Calculated properties

crystal & space group & case & functional & remark & result \\
\hline
HfTa & Fd-3m & - & r²SCAN & - & V/N 19.8 Å³/atom \\
In1 Li5 Se4 & Pbca & temperature: 300 & Boltzmann equation in PET-MAD, on a structure that the potential relaxed and DFT didn't & - & off-diagonal share of the lattice thermal conductivity at room temperature in an MLIP-based BTE calculation 13.03 %; MLIP-BTE ratio of four-phonon to total scattering for heat-conducting modes at room temperature 7.9 %; phonon mean free path at which the normalized cumulative κ_L reaches 0.5 (BTE with an MLFF, T = 300 K) 54.9 nm; aa component of the lattice thermal conductivity tensor at room temperature (phonon Boltzmann equation, ML interatomic potential) 1.32 W m-1 K-1; b-axis lattice thermal conductivity at room temperature (machine-learned interatomic potential, phonon BTE) 1.69 W m-1 K-1; κ_ph ∥ c (300 K, BTE, ML potential) 1.60 W m-1 K-1 \\
Cu1 Ga2 La1 Ni1 & P4/nmm & - & r²SCAN & - & Ni quadrupolar coupling constant C_Q (absolute value) 4.92 MHz; max. NQR freq. (Ni) 2.46 MHz; electric field gradient (EFG) V_zz at copper nuclei 0.00 ×10²¹ V/m² \\
O6 Sr2 V1 W1 & Fm-3m & - & MACE-MPA-0 (machine-learned potential) & not the ground state & V/N 13.2 Å³/atom \\
F4 H1 Li5 & R-3m & S on the F site (site 1 of 2), 1/16 substitution & B1WC & - & computed widest gap in the density of states around E_F 4.599 eV; computed HOMO-LUMO gap 0.000 eV; total spin magnetic moment of the cell 1 μB; maximum spin magnetic moment on a single atom 0.450 μB \\
ordered Ta0.5Nb0.5PdB & Amm2 & - & r²SCAN & - & stiffness coefficient c11 385 GPa; stiffness coefficient c12 218 GPa; stiffness coefficient c13 178 GPa; stiffness coefficient c22 342 GPa; stiffness coefficient c23 201 GPa; stiffness coefficient c33 330 GPa \\
ordered MgSe0.5S0.5 & P3m1 & Se-on-S antisite & r2SCAN with HSE06 band edges & Its formation energy is below zero at every Fermi level, so either the crystal takes up this defect in bulk, or a competing phase that would limit it isn't listed & E_ZPL (electron capture, initial charge +1) 3.53 eV; d_FC (electron capture, initial charge state +1) 1.39 eV; average phonon energy for electron capture in charge state +1 19 meV; lower bound on the Huang–Rhys factor S for electron capture in charge state +1 74.8; classical ΔE_b for nonradiative electron capture at charge +1 0.82 eV; luminescence band maximum for radiative capture of an electron by the defect with charge +1 2.14 eV \\
H2 O3 P1 Rb1 & P2_1/c & interstitial Rb, in equilibrium with the host's decomposition products & r2SCAN with HSE06 band edges & further charges may be stable & E_form at the VBM (q = +1) -2.49 eV \\